Simulation summary

According to HSE06 + SOC, electrons as charge carriers in C54 RuAl2 has a maximum PF/τ at room temperature with a Seebeck coefficient of at least 100 μV/K in magnitude of 14 ×10¹⁰ W/(m K² s).

At the DFT-r2SCAN level, Y5ScZn6 (space group Cmmm) shows an absorption cross section per particle volume (C_abs/V) for a small sphere immersed in water, 400 to 700 nm of 16 μm²/μm³ and an absorption cross section per particle volume (C_abs/V) for a small sphere immersed in water, 700 to 1350 nm of 6.6 μm²/μm³.

According to r2SCAN+rVV10, CaN2Br2 (space group C2/m) has a mean Bader charge on calcium atoms of 1.56 e, a mean Bader charge on nitrogen atoms of -0.01 e and a mean Bader charge on bromine atoms of -0.77 e.

At the DFT-r2SCAN level, Cu3VSe2S2 (space group Cmm2) (calculated at 300 K) shows a lattice thermal conductivity of 8.4 W/m·K, a lattice thermal conductivity κ_pure of isotopically pure material of 8.6 W/m·K, a polycrystalline lattice thermal conductivity (100 nm grain size) of 4.0 W/m·K, a lattice heat diffusivity of 4.6 mm²/s, a C_V/V of 1.83 MJ/(m³ K) and a mode-heat-capacity-weighted average anharmonic linewidth as a percentage of frequency of 1.3.

At the DFT-r2SCAN level, ordered Mg0.75Zn0.25O (space group Pm-3m) shows a principal component of the electric field gradient at the magnesium site of -0.079 ×10²¹ V/m², a Mg-site field-gradient asymmetry parameter of 0.00, a Mg quadrupolar coupling constant C_Q (absolute value) of 0.382 MHz, a highest NQR transition frequency for Mg of 0.114 MHz and a principal component of the electric field gradient at the zinc site of 0.00 ×10²¹ V/m².

At the PBEsol+DMFT level, Mn2NiPt9 (space group P-3m1) (under biaxial strain of +2.4% in the (0001) plane, other dimensions fixed) shows a largest lasting magnetic moment of any d shell in the paramagnetic regime of 4.002 Bohr magnetons and a max. instantaneous d moment of 4.103 Bohr magnetons.

According to DFT-PBEsol, Hg on the Cu site in wurtzite CuH (1 out of 18) has a substitutional energy of 1.49 eV.

According to r2SCAN with HSE06 band edges, N on O's site in Sc11Nb3O24 (space group P1) (site 1a at 0.59 0.66 0.62, in the growth that favours it most) has an energy of defect formation with the Fermi level at the gap centre of 1.87 eV.

At the DFT-HSE06 level, a neutral Mo vacancy in MoCo2Al (space group P4/mmm) (pure-element reservoirs, 32-atom supercell) (remark: doubtful: it includes the strain energy of another functional's geometry) shows a defect formation enthalpy ΔH_f of 4.03 eV.

At the r2SCAN+rVV10 level, Sr2CdSb2 (space group Cmc21) shows a V/N of 33.4 A^3/atom.

According to r2SCAN+rVV10, NaAg2AsCl6 (space group R3) has an E_f of -1.00 eV atom⁻¹.

According to HSE06 + SOC, holes in ScPSe4 (space group P-1) has a maximum PF/τ at room temperature of 12 ×10¹⁰ W/(m K² s), a maximum PF/τ at 600 K of 21 ×10¹⁰ W/(m K² s) and a maximum PF/τ at 900 K of 27 ×10¹⁰ W/(m K² s).

According to r2SCAN+rVV10, amorphous In53Zn37Ge10 oxide (remark: a learned potential made the glass) has a ρ of 6.245 g/cm3, a Young's modulus (Y) of 99.6 GPa, an average coordination number of the cations of 5.04, a mean bond length ⟨d⟩ of 2.075 Å and a formation energy of -1.70 eV atom⁻¹.

At the DFT-HSE06 level, WMoTeSe3 (space group P3m1) shows a computed band gap E_g of 0.89 eV.

According to PBEsol, with the gap widened to HSE06's, CuMg2AlSe4 (space group I-42m) has an electronic part of the relative permittivity after widening the bandgap to that of HSE06 of 5.1 and a total (electronic + ionic) dielectric constant with the gap shifted to that of HSE06 of 7.4.

According to DFT-HSE06, KMoCl6 (space group C2/c) has a max abs(m) in Mo atomic spheres of 0.70 Bohr magnetons.